r2SCAN+rVV10 run on Cs₂NiCrSe₄ [C2/c, monoclinic] finished: Se 4p orbital occupancy per atom = 4.7, barycentre of the filled part of the Se 4p band referenced to the valence band edge Ev = -2.58 eV
r²SCAN run on Ca6Pd2Sn [Immm] finished: Pd 4d orbital occupancy per atom = 9.7, occupied Pd 4d band centre relative to EF = -3.01 eV, Sn 5s orbital occupancy per atom = 1.8, occupied Sn 5s band centre relative to EF = -7.10 eV, Sn 5p orbital occupancy per atom = 4.3, occupied Sn 5p band centre relative to EF = -1.69 eV
r²SCAN run on Tm₃Cu₄Sn₄ [Immm, orthorhombic] finished: Sn 5p orbital occupancy per atom = 3.2, occupied Sn 5p band centre relative to EF = -2.94 eV
r2SCAN+U run on Sr₃Ni₂O₆ [I4/mmm, tetragonal] finished: Ni 3d orbital occupancy per atom = 8.1, occupied Ni 3d band centre relative to EF = -3.47 eV, O 2p orbital occupancy per atom = 5.2, occupied O 2p band centre relative to EF = -2.14 eV
r2SCAN+U run on Pb2MnPuO6 [C2/m] finished: Pu 6d orbital occupancy per atom = 1.6, barycentre of the filled part of the Pu 6d band referenced to the valence band edge Ev = -4.51 eV, Pu 5f orbital occupancy per atom = 4.9, barycentre of the filled part of the Pu 5f band referenced to the valence band edge Ev = -1.65 eV, O 2p orbital occupancy per atom = 4.8, barycentre of the filled part of the O 2p band referenced to the valence band edge Ev = -2.87 eV
r²SCAN run on La₂Zn [Cmcm, orthorhombic] finished: La 5d orbital occupancy per atom = 2.5, occupied La 5d band centre relative to EF = -1.07 eV, La 4f orbital occupancy per atom = 0.1, occupied La 4f band centre relative to EF = -0.66 eV, Zn 3d orbital occupancy per atom = 9.9, occupied Zn 3d band centre relative to EF = -7.05 eV
r²SCAN run on CaAlSn [P6₃/mmc, hexagonal] finished: Al 3p orbital occupancy per atom = 2.4, occupied Al 3p band centre relative to EF = -3.57 eV, Sn 5s orbital occupancy per atom = 1.4, occupied Sn 5s band centre relative to EF = -8.08 eV, Sn 5p orbital occupancy per atom = 3.5, occupied Sn 5p band centre relative to EF = -2.80 eV
r²SCAN run on Cs₂Al₂Si₃O₁₀ [Fdd2, orthorhombic] finished: O 2p orbital occupancy per atom = 5.2, barycentre of the filled part of the O 2p band referenced to the valence band edge Ev = -2.27 eV
r²SCAN run on Y₂ZrO₅ [Pnma, orthorhombic] finished: Y 4d orbital occupancy per atom = 1.2, barycentre of the filled part of the Y 4d band referenced to the valence band edge Ev = -2.64 eV, Zr 4d orbital occupancy per atom = 1.7, barycentre of the filled part of the Zr 4d band referenced to the valence band edge Ev = -3.08 eV, O 2p orbital occupancy per atom = 4.9, barycentre of the filled part of the O 2p band referenced to the valence band edge Ev = -2.04 eV
r2SCAN+rVV10 run on InGaSe₃ [Cmc2₁, orthorhombic] finished: In 5s orbital occupancy per atom = 1.0, barycentre of the filled part of the In 5s band referenced to the valence band edge Ev = -5.60 eV, In 5p orbital occupancy per atom = 1.6, Ga 4s orbital occupancy per atom = 1.0, barycentre of the filled part of the Ga 4s band referenced to the valence band edge Ev = -6.73 eV, Ga 4p orbital occupancy per atom = 1.7
r²SCAN run on IrCuIn₂ [Amm2, orthorhombic] finished: Ir 5d orbital occupancy per atom = 8.2, occupied Ir 5d band centre relative to EF = -2.71 eV, Cu 3d orbital occupancy per atom = 9.7, occupied Cu 3d band centre relative to EF = -3.21 eV, In 5s orbital occupancy per atom = 1.1, occupied In 5s band centre relative to EF = -6.18 eV
r2SCAN+rVV10 run on C₁₀H₁₆Br₂N₂O₂S [P-1, triclinic] finished: N 2p orbital occupancy per atom = 3.4, barycentre of the filled part of the N 2p band referenced to the valence band edge Ev = -5.05 eV, S 3p orbital occupancy per atom = 3.3, barycentre of the filled part of the S 3p band referenced to the valence band edge Ev = -4.48 eV, Br 4p orbital occupancy per atom = 5.4, barycentre of the filled part of the Br 4p band referenced to the valence band edge Ev = -0.85 eV
r2SCAN+rVV10 run on C10H18O6Zn [P21/c] finished: Zn 3d orbital occupancy per atom = 10, barycentre of the filled part of the Zn 3d band referenced to the valence band edge Ev = -3.91 eV, H 1s orbital occupancy per atom = 0.6, barycentre of the filled part of the H 1s band referenced to the valence band edge Ev = -5.39 eV, C 2p orbital occupancy per atom = 2.7, barycentre of the filled part of the C 2p band referenced to the valence band edge Ev = -4.93 eV
r²SCAN run on Ca₂Cu₇Al₁₂ [P-3, trigonal] finished: Cu 3d orbital occupancy per atom = 9.7, occupied Cu 3d band centre relative to EF = -3.94 eV, Al 3p orbital occupancy per atom = 2.4, occupied Al 3p band centre relative to EF = -3.57 eV
r²SCAN run on marcasite-type RuAs₂ [Pnnm, orthorhombic] finished: Ru 4d orbital occupancy per atom = 7.4, barycentre of the filled part of the Ru 4d band referenced to the valence band edge Ev = -2.30 eV, As 4s orbital occupancy per atom = 1.6, barycentre of the filled part of the As 4s band referenced to the valence band edge Ev = -10.83 eV, As 4p orbital occupancy per atom = 3.3, barycentre of the filled part of the As 4p band referenced to the valence band edge Ev = -3.33 eV
r²SCAN run on RuCuGa2 [P4/mmm] finished: Ru 4d orbital occupancy per atom = 7.5, occupied Ru 4d band centre relative to EF = -2.51 eV, Cu 3d orbital occupancy per atom = 9.7, occupied Cu 3d band centre relative to EF = -3.64 eV, Ga 4s orbital occupancy per atom = 1.0, occupied Ga 4s band centre relative to EF = -7.56 eV
r²SCAN run on Ni3Zn3Ge [R-3m] finished: Ni 3d orbital occupancy per atom = 9.0, occupied Ni 3d band centre relative to EF = -2.12 eV, Zn 3d orbital occupancy per atom = 10, occupied Zn 3d band centre relative to EF = -7.57 eV, Ge 4s orbital occupancy per atom = 1.6, occupied Ge 4s band centre relative to EF = -9.57 eV
r²SCAN run on FrKHfO3 [Cmcm] finished: K 3p orbital occupancy per atom = 6.0, barycentre of the filled part of the K 3p band referenced to the valence band edge Ev = -11.93 eV, Hf 5d orbital occupancy per atom = 1.9, barycentre of the filled part of the Hf 5d band referenced to the valence band edge Ev = -2.17 eV, O 2p orbital occupancy per atom = 5.1, barycentre of the filled part of the O 2p band referenced to the valence band edge Ev = -1.35 eV
r2SCAN+U+rVV10 run on AgMn₅Cl₁₂ [C2/m, monoclinic] finished: Ag 4d orbital occupancy per atom = 9.6, barycentre of the filled part of the Ag 4d band referenced to the valence band edge Ev = -3.14 eV, Mn 3d orbital occupancy per atom = 5.2, barycentre of the filled part of the Mn 3d band referenced to the valence band edge Ev = -2.85 eV, Cl 3p orbital occupancy per atom = 5.6, barycentre of the filled part of the Cl 3p band referenced to the valence band edge Ev = -2.62 eV
r2SCAN+rVV10 run on RaAl2(CO3)2(OH)4·3H2O [P-1] finished: Al 3p orbital occupancy per atom = 0.7, barycentre of the filled part of the Al 3p band referenced to the valence band edge Ev = -4.82 eV, H 1s orbital occupancy per atom = 0.4, barycentre of the filled part of the H 1s band referenced to the valence band edge Ev = -6.29 eV, C 2p orbital occupancy per atom = 1.4, barycentre of the filled part of the C 2p band referenced to the valence band edge Ev = -5.52 eV
r²SCAN run on Ti₃Sb₂(PO₄)₆ [R3, rhombohedral] finished: Ti 3d orbital occupancy per atom = 1.9, barycentre of the filled part of the Ti 3d band referenced to the valence band edge Ev = -4.26 eV, Sb 5s orbital occupancy per atom = 1.7, barycentre of the filled part of the Sb 5s band referenced to the valence band edge Ev = -6.13 eV, Sb 5p orbital occupancy per atom = 1.4, barycentre of the filled part of the Sb 5p band referenced to the valence band edge Ev = -4.30 eV
r²SCAN run on KCoAu₃(CN)₆ [P312, trigonal] finished: C 2p orbital occupancy per atom = 2.5, barycentre of the filled part of the C 2p band referenced to the valence band edge Ev = -4.26 eV, N 2p orbital occupancy per atom = 3.7, barycentre of the filled part of the N 2p band referenced to the valence band edge Ev = -4.11 eV
r2SCAN+rVV10 run on PbHfBr6 [C2/m] finished: Pb 6s orbital occupancy per atom = 2.0, barycentre of the filled part of the Pb 6s band referenced to the valence band edge Ev = -6.51 eV, Pb 6p orbital occupancy per atom = 1.3, Hf 5d orbital occupancy per atom = 2.5, Br 4p orbital occupancy per atom = 5.3, barycentre of the filled part of the Br 4p band referenced to the valence band edge Ev = -1.72 eV
r²SCAN run on CuMg₇O₈ [P4/mmm, tetragonal] finished: Cu 3d orbital occupancy per atom = 9.3, occupied Cu 3d band centre relative to EF = -2.81 eV, O 2p orbital occupancy per atom = 5.5, occupied O 2p band centre relative to EF = -4.08 eV